Within r2SCAN+rVV10, As1 Cs1 Mn2 Po1 [I4mm, No. 107] is found to have a volume of 30 Å^3/atom.